DFT results

[DFT (PBEsol)] Au3In2Sb (space group C2/m): volume of the conventional unit cell = 252.3 Å³, number of atoms in the cell = 12, volume per atom = 21.02 Å³
[r2SCAN meta-GGA] Zn4BeS5 (space group I-4m2): unit cell volume (Z = 2) = 369.6 Å³
[r2SCAN meta-GGA] Os₂NaRb₃O₈ (space group P-3m1, #164): unit cell volume = 253.8 Å³, number of formula units Z = 1
[r2SCAN meta-GGA] Zn₆PdTi₃ (space group P2₁/m, #11): unit cell volume (Z = 2) = 296.6 Å³, volume per atom = 14.83 Å³
[DFT (PBEsol)] CuGa3P2S2 (space group P-4m2): unit-cell volume = 153.3 Å³, number of atoms in the cell = 8
[DFT (PBE)] tin(II) oxide (SnO) (space group Pbcm, #57): unit cell volume (8 atoms) = 157.2 Å³, volume per atom = 19.65 Å³
[r2SCAN meta-GGA] NdPtSi (space group I41md): volume of the unit cell (Z = 4) = 256.0 Å³
[r2SCAN meta-GGA] MoK₄CO₆ (space group C2, #5): unit-cell volume (24 atoms) = 405.3 Å³, volume per atom = 16.89 Å³
[MACE-MPA-0 (machine-learned potential)] Fe₂SrBa₃O₆ (space group C2, #5): volume of the unit cell (24 atoms) = 423.0 Å³
[DFT (PBEsol)] Ti₂V₂Si₃Hf (space group Pmmm, #47): unit-cell volume = 116.4 Å³, number of atoms in the cell = 8
[r2SCAN meta-GGA] NbCaP (space group P4/nmm, #129): conventional cell volume = 120.7 Å³, number of formula units Z = 2
[PET-OMAD-S (machine-learned potential)] hexagonal yttrium monoaluminate: cell volume V = 116.7 Å³, number of atoms in the cell = 10
[r2SCAN+rVV10] ZrCr₂ZnSe₆ (space group I4₁/amd, #141): cell volume V (Z = 8) = 1790 Å³, volume per atom = 22.37 Å³
[DFT (PBEsol)] In₃Ta₂HfTi₆ (space group Cmmm, #65): cell volume (Z = 2) = 434.4 Å³
[r2SCAN meta-GGA] RhPdO₄ (space group Fdd2, #43): volume of the conventional unit cell = 499.7 Å³, number of formula units Z = 8, volume per atom = 10.41 Å³
[DFT (PBE)] Nb₂TaHfSi₄ (space group Pmmm, #47): conventional cell volume = 130.1 Å³, number of atoms in the cell = 8